Simulation summary

Formula, Space group, Case, Theory, Remark, Result, observed
MnAlGe(100) surface, P4mm, -, r²SCAN, -, WF 4.3 eV, -
Ta2O5, Cmcm, -, r²SCAN, -, cohesive energy with SOC 7.18 eV/atom, "Ta2O5 (phase not stated): cohesive energy 7.16 eV per atom (atomization enthalpy at 298 K, from measured heats, thermochemical cycle)"
Fd-3m SrPd2(111) on P63/mmc MoSe2(0001), -, -, r²SCAN+rVV10, this method failed a lab check: work of separation, work of separation per unit area 1.12 J/m2, -
C₂H₁₀AlB₅N₂O₁₀, Pc, -, r²SCAN+rVV10, -, elastic modulus c44 16.5 GPa; elastic modulus c55 47.6 GPa; elastic modulus c66 17.8 GPa; elastic modulus c15 10.8 GPa; elastic modulus c25 -4.9 GPa; elastic modulus c35 -3.6 GPa, -
Sr₂LuWO₆, C2/m, -, r²SCAN+U, -, elastic modulus c44 53.8 GPa; elastic modulus c55 98.2 GPa; elastic modulus c66 40.4 GPa; elastic modulus c15 22.4 GPa; elastic modulus c25 -28.2 GPa; elastic modulus c35 -19.7 GPa, -
V2WO6, P42/mnm, "(001) surface, ending in VO2 over WO2, from the bulk band edges", HSE, -, surface electron affinity 2.6 eV, -
corundum-type Mg₄Ta₂O₉, P3̄c1, "Ta-on-Mg antisite defect (Ta_Mg), site 4d at 1/3 2/3 0.31", DD-RSH-CAM, -, full width at half maximum of the emission band at 300 K for hole capture at charge +2 0.82 eV, -
Si₂N₂O, Cmc2₁, F–vacancy defect pair (F_O–V_Si), HSE, the host may rearrange around F_O–v_Si(0); v_Si can rearrange into a lower defect, binding energy Eb (energy cost of separating the pair) for F_O⁺ + V_Si⁻ → (F_O–V_Si)⁰ 3.87 eV, -
BaCrWO6, C2, -, r²SCAN+U, -, average QTAIM charge of Ba 1.72 e; average QTAIM charge of Cr 2.08 e; average QTAIM charge of W 3.18 e; average QTAIM charge of O -1.16 e, -
NbCuAl₂, P4/mmm, -, r²SCAN, -, modulus of elasticity in shear 95 GPa; Young's modulus E 235 GPa, -
Ti₅Pt₅Ge₂Si₃, Imm2, -, GGA-PBEsol, -, E_form -1.0 eV/atom, -
Pd5Al3, Pbam, at 600 K, r²SCAN, -, wavenumber below which vibrational modes carry 50% of the heat current 63 cm-1; wavenumber below which vibrational modes carry 90% of the heat current 141 cm-1, -
P-3m1 PtSe2(0001) on R-3c LaAlO3(0001), -, -, r²SCAN+rVV10, -, minimum atom–atom distance between film and substrate 2.99 Å; interfacial dipole energy 0.20 eV, -
Y₃AsO₇, Cmcm, holes in the valence band, r²SCAN + SOC, -, highest power factor normalised by the relaxation time at 300 K 6.2 ×10¹⁰ W/(m K² s); highest power factor normalised by the relaxation time at 600 K 14 ×10¹⁰ W/(m K² s); highest power factor normalised by the relaxation time at 900 K 19 ×10¹⁰ W/(m K² s), -
Cmcm LaRh(010) on I-42d CuPN2(101), -, -, r²SCAN+rVV10, this method failed a lab check: work of separation, work of separation per unit area 3.12 J/m2, -
Rb₄Pr₃NpS₈, R3̄m, -, r²SCAN+rVV10, -, n-type DOS effective mass 0.47 m₀; 300 K effective density of conduction-band states NC 8e+18 per cm³; gap to the next-higher conduction band in the same spin channel 0.03 eV; energy offset to the CBM of the other spin channel 0.12 eV; effective mass of a hole (m*h) 2.4 m₀; mh* (DOS) 2.8 m₀, -
cubic K₂Sn₂O₃, -, -, DD-r²SCANH with spin-orbit coupling, -, calculated Eg 2.3 eV, -
LaPdAuSn₂, P2₁/m, -, r²SCAN, -, "ωp 4.16 eV; square root of the mean-square Fermi velocity 5.95 ×10⁵ m/s; interconnect figure of merit ρλ 17.7 ×10⁻¹⁶ Ω m²; ħω_p,min 3.54 eV; largest intraband plasma frequency 4.58 eV; product of bulk resistivity and mean free path (ρ0λ) along the optimal axis 14.7 ×10⁻¹⁶ Ω m²", -
InSiTe2S, C2, at 2 GPa, HSE06+D3(BJ), -, lowest q = 0 optical phonon frequency ν_opt (minus sign if imaginary) 34.14 cm-1, -
FeB₂, R3̄m, -, PBEsol+DMFT, -, calculated Eg 0.0 eV, -
ScAlO₃, C2/m, -, Slack's formula on r²SCAN's elastic constants, -, lattice thermal conductivity estimated with the Slack equation at 300 K 15.9 W/(m K), -
Mg₂SnZnO₄, P2/m, -, HSE, -, unit-cell parameter a 5.507 Å; b 3.070 Å; cell parameter along the c axis 5.839 Å; D_calc 5.395 g/cm^3; average nearest-neighbor distance ⟨dNN⟩ 2.121 Å; β angle of the conventional unit cell 112.3 °, -
MgZr₂TiN, P4/mmm, -, r²SCAN, -, "ωp 2.85 eV; square root of the mean-square Fermi velocity 3.26 ×10⁵ m/s; interconnect figure of merit ρλ 21.3 ×10⁻¹⁶ Ω m²; ħω_p,min 2.85 eV; largest intraband plasma frequency 2.86 eV; product of bulk resistivity and mean free path (ρ0λ) along the optimal axis 17.5 ×10⁻¹⁶ Ω m²", -
CoZnSb, Pnma, -, r²SCAN, -, E_form 0.0 eV/atom, -